Calculated properties

Calculations on orthorhombic PtAu$_{4}$Cu$_{3}$ (Pmmm) (fixed NiAu$_{4}$Cu$_{3}$ cell) with GGA-PBEsol yield a bulk modulus of 236 GPa.
Calculations on rhombohedral Fe$_{2}$Ni$_{2}$Ga (R$\bar{3}$m) with SevenNet-0 (machine-learned potential) yield a bulk modulus of 141 GPa.
Calculations on rhombohedral Mn$_{3}$MoO$_{6}$ (R$\bar{3}$) with r2SCAN meta-GGA yield a bulk modulus of 134 GPa.
With r2SCAN+rVV10, we obtain for 3R-Ta$_{2}$CS$_{2}$ a bulk modulus of 77 GPa.
With PET-OMat-S (machine-learned potential), we obtain for tetragonal La$_{4}$SnS$_{3}$ (I4/mmm) a bulk modulus of 66 GPa.
Calculations on tetragonal Sc$_{3}$ZrAg$_{2}$ (P4/mmm) with r2SCAN meta-GGA yield a bulk modulus of 81 GPa.
Calculations on triclinic In$_{3}$Ga$_{2}$AlP$_{2}$As$_{4}$ (P1) with MACE-MPA-0 (machine-learned potential) yield a bulk modulus of 63 GPa.
Calculations on alpha-V2O5 (Pmmn) with r2SCAN+U yield a bulk modulus of 64 GPa. Experiment gives it a bulk modulus of 50 GPa.
With GGA-PBEsol, we obtain for tetragonal VRu$_{2}$Zn (P4/mmm) a bulk modulus of 243 GPa.
Calculations on rhombohedral Hf$_{4}$Ga$_{2}$BC (R3m) (SL with (m, n) = (1, 1)) with PET-OMat-S (machine-learned potential) yield a bulk modulus of 118 GPa.
With r2SCAN meta-GGA, we obtain for monoclinic Fe$_{2}$RhAl$_{3}$ (C2/m) a bulk modulus of 144 GPa.
With r2SCAN meta-GGA, we obtain for rhombohedral Y$_{3}$Fe$_{6}$Co$_{2}$Ni (R$\bar{3}$m) a bulk modulus of 113 GPa.
With r2SCAN+rVV10, we obtain for orthorhombic CaBi$_{2}$S$_{4}$ (Pnma) a bulk modulus of 54 GPa.
With GGA-PBEsol, we obtain for tetragonal CdHg$_{2}$SeTe$_{2}$ (I$\bar{4}$m2) a bulk modulus of 44 GPa.
With HSE06 hybrid DFT, we obtain for TaMoPt4 (Pmmm) a bulk modulus of 295 GPa.
Calculations on monoclinic La$_{2}$RhSi$_{2}$ (C2/m) with r2SCAN meta-GGA yield a bulk modulus of 79 GPa.
With PET-MAD-S 1.6 (machine-learned potential), we obtain for orthorhombic CaCu$_{2}$SiSe$_{3}$Te (Ama2) a bulk modulus of 50 GPa.
With r2SCAN+D3(BJ), we obtain for orthorhombic CIN (Pmmn) a bulk modulus of 10 GPa.
Calculations on tetragonal Zr$_{3}$Ir (I$\bar{4}$2m) with r2SCAN meta-GGA yield a bulk modulus of 126 GPa.
Calculations on trigonal CsKRb$_{2}$Te$_{2}$ (P$\bar{3}$m1) with GGA-PBEsol yield a bulk modulus of 14 GPa.
Calculations on monoclinic CsLiCl$_{2}$ (C2/c) with r2SCAN meta-GGA yield a bulk modulus of 16 GPa.
Calculations on cubic Ta$_{6}$GeSb (Pm$\bar{3}$) with MACE-MPA-0 (machine-learned potential) yield a bulk modulus of 224 GPa.
With r2SCAN meta-GGA, we obtain for tetragonal Pt$_{9}$InAl$_{2}$ (P4/mmm) a bulk modulus of 236 GPa.
Calculations on monoclinic NiPd$_{2}$Se$_{6}$ (C2/m) with r2SCAN+rVV10 yield a bulk modulus of 43 GPa.